Within r²SCAN, B3NiSc (space group Cmcm, orthorhombic) is found to have a shortest B–B distance of 1.77 Å, a Ni–B nearest-neighbor distance of 2.01 Å and a Sc–B nearest-neighbor distance of 2.45 Å.
Within r²SCAN+rVV10, CLa3Sb (space group Cmcm, orthorhombic) is found to have a La–C nearest-neighbor distance of 2.69 Å and a La–Sb nearest-neighbor distance of 3.33 Å.
SiZr3 (space group P42/n, tetragonal) was studied in r²SCAN, where its Zr–Si nearest-neighbor distance equals 2.75 Å.
GeIn2Sr5 (space group I4/mcm, tetragonal) was studied in r²SCAN, where its shortest In–In distance equals 2.79 Å, its Sr–In nearest-neighbor distance equals 3.41 Å and its Sr–Ge nearest-neighbor distance equals 3.54 Å.
Within r²SCAN, Hf2MoPt (space group P4/mmm, tetragonal) is found to have a Hf–Mo nearest-neighbor distance of 2.84 Å and a Hf–Pt nearest-neighbor distance of 2.88 Å.
Mg5HfIr6 (space group Cmmm) was studied in r²SCAN, where its Mg–Ir nearest-neighbor distance equals 2.67 Å and its Hf–Ir nearest-neighbor distance equals 2.71 Å.
Within r²SCAN+rVV10, Cs6Po2Se (space group Immm) is found to have a Cs–Se nearest-neighbor distance of 3.64 Å and a Cs–Po nearest-neighbor distance of 3.87 Å.
AgCaScSe3 (space group Cmcm, orthorhombic) was studied in r²SCAN, where its Ag–Se nearest-neighbor distance equals 2.55 Å, its Sc–Se nearest-neighbor distance equals 2.77 Å and its Ca–Se nearest-neighbor distance equals 2.94 Å.
Within r²SCAN, Cu4RuSc5 (space group P4/mmm, tetragonal) is found to have a Sc–Ru nearest-neighbor distance of 2.75 Å and a Sc–Cu nearest-neighbor distance of 2.79 Å.
Within r²SCAN, B2Mg3O8Pd (space group C2/m, monoclinic) is found to have a B–O nearest-neighbor distance of 1.34 Å, a Pd–O nearest-neighbor distance of 2.01 Å and a Mg–O nearest-neighbor distance of 2.03 Å.
Ca5CuGa4 (space group P4/mmm, tetragonal) was studied in r²SCAN, where its Ca–Cu nearest-neighbor distance equals 3.11 Å and its Ca–Ga nearest-neighbor distance equals 3.13 Å.
AgLiMg2 (space group Fm-3m, cubic) was studied in r²SCAN, where its Li–Mg nearest-neighbor distance equals 2.88 Å and its Mg–Ag nearest-neighbor distance equals 2.88 Å.
BaAl(PO4)2 (space group P-3m1) was studied in r²SCAN, where its P–O nearest-neighbor distance equals 1.53 Å, its Al–O nearest-neighbor distance equals 1.86 Å and its Ba–O nearest-neighbor distance equals 2.91 Å.
LaCu3Si (space group I4mm) was studied in r²SCAN, where its Cu–Si nearest-neighbor distance equals 2.36 Å and its La–Cu nearest-neighbor distance equals 3.14 Å.
Ca2CrO7V (space group Cm, monoclinic) was studied in r²SCAN+U, where its Cr–O nearest-neighbor distance equals 1.66 Å, its V–O nearest-neighbor distance equals 1.69 Å and its Ca–O nearest-neighbor distance equals 2.32 Å.
Within r²SCAN, AgBa2Sr6 (space group Fm-3m, cubic) is found to have a Sr–Ag nearest-neighbor distance of 3.18 Å and a Ba–Sr nearest-neighbor distance of 4.45 Å.
Within r²SCAN+rVV10, Pd5RhSe12 (space group C2/m, monoclinic) is found to have a Rh–Se nearest-neighbor distance of 2.49 Å and a Pd–Se nearest-neighbor distance of 2.51 Å.
C5H6Br2S5 (space group P-1, triclinic) was studied in r²SCAN+rVV10, where its C–H nearest-neighbor distance equals 1.09 Å, its shortest C–C distance equals 1.37 Å, its C–S nearest-neighbor distance equals 1.69 Å and its S–Br nearest-neighbor distance equals 2.48 Å.
Within r²SCAN, Hf3Se (space group I-4, tetragonal) is found to have a Hf–Se nearest-neighbor distance of 2.72 Å.
CuSc2Zr (space group P4/mmm, tetragonal) was studied in r²SCAN, where its Sc–Cu nearest-neighbor distance equals 2.81 Å and its shortest Zr–Zr distance equals 3.19 Å.
Within r²SCAN, Al16Co7Hf6 (space group Fm-3m, cubic) is found to have a Co–Al nearest-neighbor distance of 2.43 Å and a Hf–Al nearest-neighbor distance of 2.83 Å.
B4MnY (space group Pbam, orthorhombic) was studied in r²SCAN, where its shortest B–B distance equals 1.71 Å, its Mn–B nearest-neighbor distance equals 2.24 Å and its Y–B nearest-neighbor distance equals 2.60 Å.
Within r²SCAN, NpO6Y2 (space group P42/mnm, tetragonal) is found to have a Np–O nearest-neighbor distance of 2.07 Å and an Y–O nearest-neighbor distance of 2.25 Å.
Cu2InLaSi (space group P4/nmm, tetragonal) was studied in r²SCAN, where its Cu–Si nearest-neighbor distance equals 2.34 Å, its Cu–In nearest-neighbor distance equals 2.71 Å and its La–Cu nearest-neighbor distance equals 3.16 Å.
Within r²SCAN+U, CoO5PuSr (space group C2/c, monoclinic) is found to have a Co–O nearest-neighbor distance of 1.94 Å, a Pu–O nearest-neighbor distance of 2.01 Å and a Sr–O nearest-neighbor distance of 2.44 Å.
Within r²SCAN+rVV10, C8H20N6S2 (space group Cc, monoclinic) is found to have a H–N nearest-neighbor distance of 1.01 Å, a C–H nearest-neighbor distance of 1.09 Å, a C–N nearest-neighbor distance of 1.33 Å and a C–S nearest-neighbor distance of 1.72 Å.
Within r²SCAN, V2WMn (space group P4/mmm) is found to have a V–Mn nearest-neighbor distance of 2.61 Å and a V–W nearest-neighbor distance of 2.64 Å.
Within r²SCAN, AuLa3Ru2 (space group P4/mmm, tetragonal) is found to have a La–Ru nearest-neighbor distance of 3.02 Å and a La–Au nearest-neighbor distance of 3.28 Å.
Within r²SCAN, CsF8Hg2Rb (space group I-4, tetragonal) is found to have a Hg–F nearest-neighbor distance of 2.05 Å, a Rb–F nearest-neighbor distance of 2.85 Å and a Cs–F nearest-neighbor distance of 2.99 Å.
C14H12Br4 (space group P-1, triclinic) was studied in r²SCAN+rVV10, where its C–H nearest-neighbor distance equals 1.08 Å, its shortest C–C distance equals 1.38 Å and its C–Br nearest-neighbor distance equals 2.00 Å.
C3Sc2W4Zn3 (space group C2/c, monoclinic) was studied in r²SCAN, where its W–C nearest-neighbor distance equals 2.06 Å, its Sc–C nearest-neighbor distance equals 2.31 Å and its shortest Zn–Zn distance equals 2.66 Å.
C21H14BrNO (space group P-1, triclinic) was studied in r²SCAN+rVV10, where its C–H nearest-neighbor distance equals 1.08 Å, its C–N nearest-neighbor distance equals 1.17 Å, its C–O nearest-neighbor distance equals 1.35 Å, its shortest C–C distance equals 1.36 Å and its C–Br nearest-neighbor distance equals 1.90 Å.